{"formula": "Sc2Pt3Zn2", "sg": "C2/m", "xc": "r²SCAN", "C44 [GPa]": 26.4, "C55 [GPa]": 45.6, "C66 [GPa]": 21.9, "C15 [GPa]": -12.3, "C25 [GPa]": -14.2, "C35 [GPa]": -42.0}
{"formula": "Ag3PSe4", "sg": "Pmn21", "xc": "r²SCAN", "C44 [GPa]": 12.2, "C55 [GPa]": 10.8, "C66 [GPa]": 9.2}
{"formula": "trifluorophenylboronic acid", "sg": "P-1", "xc": "r²SCAN+rVV10", "C45 [GPa]": -3.2, "C46 [GPa]": -0.5, "C56 [GPa]": -2.2}
{"formula": "double perovskite Sr2NiTeO6", "sg": "C2/m", "xc": "r²SCAN+U", "C46 [GPa]": 6.2}
{"formula": "C12H10Cl2N4Zn", "sg": "C2/c", "xc": "r²SCAN+rVV10", "C46 [GPa]": 1.0}
{"formula": "AgCrTeO6", "sg": "Cc", "xc": "r²SCAN", "C44 [GPa]": 28.3, "C55 [GPa]": 25.3, "C66 [GPa]": 47.8, "C15 [GPa]": 9.1, "C25 [GPa]": 1.6, "C35 [GPa]": 8.9}
{"formula": "V2Au", "sg": "C2/m", "xc": "r²SCAN", "C46 [GPa]": -1.3}
{"formula": "Nb2RuZn3", "sg": "P63/mmc", "xc": "r²SCAN", "C11 [GPa]": 269, "C12 [GPa]": 154, "C13 [GPa]": 115, "C33 [GPa]": 282, "C44 [GPa]": 96.2}
{"formula": "Ag4CdSi2S7", "sg": "Cc", "xc": "r²SCAN", "C11 [GPa]": 74.3, "C12 [GPa]": 36.6, "C13 [GPa]": 47.4, "C22 [GPa]": 65.5, "C23 [GPa]": 41.2, "C33 [GPa]": 82.7}
{"formula": "Zr5MoN6", "sg": "C2/m", "xc": "r²SCAN", "C11 [GPa]": 458, "C12 [GPa]": 170, "C13 [GPa]": 194, "C22 [GPa]": 432, "C23 [GPa]": 198, "C33 [GPa]": 419}
{"formula": "Zn2TaN3", "sg": "Cmc21", "xc": "r²SCAN", "C11 [GPa]": 234, "C12 [GPa]": 108, "C13 [GPa]": 107, "C22 [GPa]": 244, "C23 [GPa]": 126, "C33 [GPa]": 253}
{"formula": "Hf2In3", "sg": "P4/m", "xc": "r²SCAN", "C16 [GPa]": -7.0}